First-principles data

carbon diselenide (Pa-3) was studied in LDA, where its wavenumber of the lowest-lying optical phonon at the Brillouin zone centre (negative if imaginary) equals 26.16 cm^-1.

Within PBEsol, HfZr2Ru3 (P4/mmm) is found to have a wavenumber of the lowest-lying optical phonon at the Brillouin zone centre (negative if imaginary) of 79.53 cm^-1.

Mg2AgInSe4 (I-42m) (P = 3 GPa) was studied in r2SCAN, where its wavenumber of the lowest-lying optical phonon at the Brillouin zone centre (negative if imaginary) equals 37.39 cm^-1, its relative permittivity εr (electronic contribution, averaged over directions) equals 5.612 and its directionally averaged long-wavelength refractive index equals 2.369.

CrB4 (Immm) (+1.6% uniaxial strain along [100]) was studied in PBEsol, where its wavenumber of the lowest-lying optical phonon at the Brillouin zone centre (negative if imaginary) equals 400.3 cm^-1.

Within AM05, Ba3S2Te (P-3m1) is found to have a wavenumber of the lowest-lying optical phonon at the Brillouin zone centre (negative if imaginary) of 56.65 cm^-1.

Within MACE-MPA-0 (machine-learned potential), ZrFeRhGa (F-43m) (-0.75% biaxial strain in the (001) plane) is found to have a wavenumber of the lowest-lying optical phonon at the Brillouin zone centre (negative if imaginary) of 154.5 cm^-1.

Within r2SCAN, Ga6N2P2SbAs (P1) is found to have a wavenumber of the lowest-lying optical phonon at the Brillouin zone centre (negative if imaginary) of 74.96 cm^-1.

Mg6CdO7 (I4/mmm) was studied in PBEsol, where its wavenumber of the lowest-lying optical phonon at the Brillouin zone centre (negative if imaginary) equals 84.84 cm^-1.

CaIrSn (P4/nmm) ((001) in-plane biaxial strain of +3%, no out-of-plane cell relaxation) was studied in r2SCAN, where its wavenumber of the lowest-lying optical phonon at the Brillouin zone centre (negative if imaginary) equals 77.08 cm^-1.

CoRuAu2 (I-4m2) (with the lattice vectors of RuRhAu2) was studied in r2SCAN, where its wavenumber of the lowest-lying optical phonon at the Brillouin zone centre (negative if imaginary) equals 95.66 cm^-1.

Within PBEsol, PtIn2 (Fm-3m) (+1.2% (111) biaxial strain) is found to have a wavenumber of the lowest-lying optical phonon at the Brillouin zone centre (negative if imaginary) of 132.9 cm^-1.

WCu2Ni (I4/mmm) was studied in PBEsol, where its wavenumber of the lowest-lying optical phonon at the Brillouin zone centre (negative if imaginary) equals 154.9 cm^-1.

Hf3TiC2N2 (P4/mmm) was studied in PET-OMat-S (machine-learned potential), where its wavenumber of the lowest-lying optical phonon at the Brillouin zone centre (negative if imaginary) equals 107.9 cm^-1.

Within r2SCAN, InAlPAs (Pmm2) (+3% (001) biaxial strain) is found to have a wavenumber of the lowest-lying optical phonon at the Brillouin zone centre (negative if imaginary) of 88.85 cm^-1, an average lattice thermal conductivity at room temperature of 28.50 W/(m·K) and an average lattice thermal conductivity of the isotopically pure crystal at room temperature of 28.58 W/(m·K).

Within HSE06, LaPdMnGe2 (I-4m2) (P = 10 GPa) (remark: doubtful) is found to have a wavenumber of the lowest-lying optical phonon at the Brillouin zone centre (negative if imaginary) of 95.84 cm^-1.

Within HSE06, CuGePS (R3m) is found to have a wavenumber of the lowest-lying optical phonon at the Brillouin zone centre (negative if imaginary) of 76.80 cm^-1.

Within HSE06, Pb7Ge9 (P3m1) is found to have a wavenumber of the lowest-lying optical phonon at the Brillouin zone centre (negative if imaginary) of 15.14 cm^-1.

Within r2SCAN, CsKCaBrI3 (Imm2) is found to have a wavenumber of the lowest-lying optical phonon at the Brillouin zone centre (negative if imaginary) of -39.54 cm^-1.

Within PET-OMat-S (machine-learned potential), Cd2HgBeS4 (R3m) is found to have a wavenumber of the lowest-lying optical phonon at the Brillouin zone centre (negative if imaginary) of 27.20 cm^-1.

lanthanum pyrosilicate (C2/m) was studied in r2SCAN+D3(BJ)-ATM, where its wavenumber of the lowest-lying optical phonon at the Brillouin zone centre (negative if imaginary) equals 43.20 cm^-1, its relative permittivity εr (electronic contribution, averaged over directions) equals 3.181 and its directionally averaged long-wavelength refractive index equals 1.784. In experiments on La2Si2O7 (phase not stated), the refractive index is 1.762 (at 589 nm, greatest principal value).

Within r2SCAN, In4Al3As2Bi5 (R3m) (with the lattice vectors of In4Al3As2Sb5) is found to have a wavenumber of the lowest-lying optical phonon at the Brillouin zone centre (negative if imaginary) of 14.12 cm^-1.

Mg2Zn3S4Se (Imm2) was studied in PET-MAD-S 1.6 (machine-learned potential), where its wavenumber of the lowest-lying optical phonon at the Brillouin zone centre (negative if imaginary) equals 53.47 cm^-1.

Within PBEsol, AlSbO4 (I-4) is found to have a wavenumber of the lowest-lying optical phonon at the Brillouin zone centre (negative if imaginary) of 121.6 cm^-1.

Sr4SbBiO (I4mm) was studied in HSE06, where its wavenumber of the lowest-lying optical phonon at the Brillouin zone centre (negative if imaginary) equals 58.82 cm^-1.